{"compound": "Pb3Zn2SeSTe3", "space_group": "#8", "method": "PET-MAD-S 1.6 (machine-learned potential)", "cell volume V (20 atoms) [Å³]": 644.7}
{"compound": "ordered Rb0.75K0.25NaS", "space_group": "#107", "method": "MS0", "cell volume V (24 atoms) [Å³]": 652.0}
{"compound": "AgAuF4", "space_group": "#15", "method": "r2SCAN+rVV10", "cell volume V (24 atoms) [Å³]": 325.0}
{"compound": "GeSi5C5Sn", "space_group": "P3m1", "method": "rMS-RPBEl", "cell volume V (Z = 1) [Å³]": 153.0}